{"compound": "BaSrHfS4", "space_group": "P21/m", "method": "HSE06", "mean Hf–neighbor distance (4 nearest neighbors) [Å]": 2.362}